{"formula": "Mg4PdIn", "sg": "I4/mcm", "xc": "r²SCAN", "absorption of a small sphere in water (400 to 700 nm) [μm²/μm³]": 17, "absorption of a small sphere in water (700 to 1350 nm) [μm²/μm³]": 2.4}
{"formula": "Sr₂YPt₄Ga₃", "sg": "P4̄m2", "xc": "r²SCAN", "absorption of a small sphere in water (400 to 700 nm) [μm²/μm³]": 23, "absorption of a small sphere in water (700 to 1350 nm) [μm²/μm³]": 7.2}
{"formula": "Y₂Pt₄ZnGe₃", "sg": "P4̄m2", "xc": "r²SCAN", "absorption of a small sphere in water (400 to 700 nm) [μm²/μm³]": 22, "absorption of a small sphere in water (700 to 1350 nm) [μm²/μm³]": 7.1}
{"formula": "Mg₂Pd₈Bi", "sg": "Immm", "xc": "r²SCAN", "absorption of a small sphere in water (400 to 700 nm) [μm²/μm³]": 21, "absorption of a small sphere in water (700 to 1350 nm) [μm²/μm³]": 4.8}
{"formula": "CaY4Pd15", "sg": "P4/mmm", "xc": "r²SCAN", "absorption of a small sphere in water (400 to 700 nm) [μm²/μm³]": 9.3, "absorption of a small sphere in water (700 to 1350 nm) [μm²/μm³]": 6.6}
{"formula": "MnRh₄AuGa₂", "sg": "P4/mmm", "xc": "r²SCAN", "absorption of a small sphere in water (400 to 700 nm) [μm²/μm³]": 14, "absorption of a small sphere in water (700 to 1350 nm) [μm²/μm³]": 5.3}
{"formula": "SrIn6Sn", "sg": "Cmmm", "xc": "r²SCAN", "absorption of a small sphere in water (400 to 700 nm) [μm²/μm³]": 7.8, "absorption of a small sphere in water (700 to 1350 nm) [μm²/μm³]": 1.6}
{"formula": "PtIn", "sg": "P6₃/mmc", "xc": "r²SCAN", "absorption of a small sphere in water (400 to 700 nm) [μm²/μm³]": 18, "absorption of a small sphere in water (700 to 1350 nm) [μm²/μm³]": 7.0}
{"formula": "CaMgGa₃", "sg": "Cmcm", "xc": "r²SCAN", "absorption of a small sphere in water (400 to 700 nm) [μm²/μm³]": 15, "absorption of a small sphere in water (700 to 1350 nm) [μm²/μm³]": 8.5}
{"formula": "Co2NiZn", "sg": "P4mm", "xc": "r²SCAN", "absorption of a small sphere in water (400 to 700 nm) [μm²/μm³]": 15, "absorption of a small sphere in water (700 to 1350 nm) [μm²/μm³]": 2.9}
{"formula": "Cu₂Ag₂Au₅", "sg": "C2/m", "xc": "r²SCAN", "absorption of a small sphere in water (400 to 700 nm) [μm²/μm³]": 31, "absorption of a small sphere in water (700 to 1350 nm) [μm²/μm³]": 1.7}
{"formula": "AgAl5", "sg": "Pmmm", "xc": "r²SCAN", "absorption of a small sphere in water (400 to 700 nm) [μm²/μm³]": 5.0, "absorption of a small sphere in water (700 to 1350 nm) [μm²/μm³]": 1.2}
{"formula": "ZrNiSi", "sg": "P2₁/m", "xc": "r²SCAN", "absorption of a small sphere in water (400 to 700 nm) [μm²/μm³]": 12, "absorption of a small sphere in water (700 to 1350 nm) [μm²/μm³]": 3.8}
{"formula": "Ca₃Rh₂Ga₄", "sg": "C2/m", "xc": "r²SCAN", "absorption of a small sphere in water (400 to 700 nm) [μm²/μm³]": 22, "absorption of a small sphere in water (700 to 1350 nm) [μm²/μm³]": 5.7}
{"formula": "BaPdPtGa", "sg": "R3m", "xc": "r²SCAN", "absorption of a small sphere in water (400 to 700 nm) [μm²/μm³]": 24, "absorption of a small sphere in water (700 to 1350 nm) [μm²/μm³]": 5.8}
{"formula": "TaPd₆Pt", "sg": "I4/mmm", "xc": "r²SCAN", "absorption of a small sphere in water (400 to 700 nm) [μm²/μm³]": 11, "absorption of a small sphere in water (700 to 1350 nm) [μm²/μm³]": 2.9}
{"formula": "Sc₆Zn₂₃Si", "sg": "Fm3̄m", "xc": "r²SCAN", "absorption of a small sphere in water (400 to 700 nm) [μm²/μm³]": 14, "absorption of a small sphere in water (700 to 1350 nm) [μm²/μm³]": 4.8}
{"formula": "Zr3Nb2Ir3", "sg": "P63/mcm", "xc": "r²SCAN", "absorption of a small sphere in water (400 to 700 nm) [μm²/μm³]": 11, "absorption of a small sphere in water (700 to 1350 nm) [μm²/μm³]": 4.0}
{"formula": "Y₂MgAu₃Ga₄", "sg": "P4̄m2", "xc": "r²SCAN", "absorption of a small sphere in water (400 to 700 nm) [μm²/μm³]": 18, "absorption of a small sphere in water (700 to 1350 nm) [μm²/μm³]": 7.1}
{"formula": "Ca₂RhAuN", "sg": "P4/mmm", "xc": "r²SCAN", "absorption of a small sphere in water (400 to 700 nm) [μm²/μm³]": 30, "absorption of a small sphere in water (700 to 1350 nm) [μm²/μm³]": 3.8}
{"formula": "TiNbPd2", "sg": "P4/mmm", "xc": "r²SCAN", "absorption of a small sphere in water (400 to 700 nm) [μm²/μm³]": 17, "absorption of a small sphere in water (700 to 1350 nm) [μm²/μm³]": 4.1}
{"formula": "Ca₅YMg₆", "sg": "Immm", "xc": "r²SCAN", "absorption of a small sphere in water (400 to 700 nm) [μm²/μm³]": 31, "absorption of a small sphere in water (700 to 1350 nm) [μm²/μm³]": 8.2}
{"formula": "LaTi2Pt2", "sg": "I4/mmm", "xc": "r²SCAN", "absorption of a small sphere in water (400 to 700 nm) [μm²/μm³]": 19, "absorption of a small sphere in water (700 to 1350 nm) [μm²/μm³]": 5.7}
{"formula": "Pd₇SnBi₂P₂", "sg": "I4/mmm", "xc": "r²SCAN", "absorption of a small sphere in water (400 to 700 nm) [μm²/μm³]": 16, "absorption of a small sphere in water (700 to 1350 nm) [μm²/μm³]": 3.3}